First-principles data

[r2SCAN] Ni2Pd3AuZn6 (I4mm): volume of the unit cell = 322.3 Å³, number of formula units Z = 2, volume per atom = 13.43 Å³
[r2SCAN] NaLi2P (No. 194): volume of the unit cell = 143.8 Å³, number of formula units Z = 2, volume per atom = 17.98 Å³
[PBE] YAu8In (No. 83): volume of the unit cell (Z = 1) = 192.4 Å³, volume per atom = 19.24 Å³
[SevenNet-0 (machine-learned potential)] Pb2NbSnO6 (No. 107) (remark: doubtful: it relaxed to a cell whose proportions differ from the given one's by over 8%): volume of the unit cell = 327.4 Å³, number of atoms in the cell = 20
[r2SCAN] dititanium nitride (No. 162): volume of the unit cell (9 atoms) = 109.5 Å³, volume per atom = 12.17 Å³
[r2SCAN] GaAlAsSb (No. 156): volume of the unit cell = 207.3 Å³, number of atoms in the cell = 8, volume per atom = 25.91 Å³
[PBEsol+D3] Cd4SSeTe2 (No. 111): volume of the unit cell = 235.4 Å³, number of formula units Z = 1
[r2SCAN] cubic perovskite rubidium magnesium fluoride: volume of the unit cell (5 atoms) = 66.92 Å³